Compound & Space group & Method & Volume [Å³/atom] \\
\hline
Co6Ni4PdPt3 & P1 & PBEsol & 12 \\